DFT results

| Compound | Symmetry | Theory | Result |
|---|---|---|---|
| tetragonal NbCuGe | #139 | r2SCAN | atomic volume 14.8 Å^3/atom |
| rhombohedral La2Cu5Al12 | #166 | r2SCAN | average Bader volume of La 22.3 Å3; average Bader volume of Cu 17.7 Å3; average Bader volume of Al 15.2 Å3 |